Fm-3m Au(111) on F-43m BP(110), fit 2 was studied in r2SCAN+rVV10 (remark: this method failed a lab check: work of separation), where its work of separation equals 1.96 J m-2.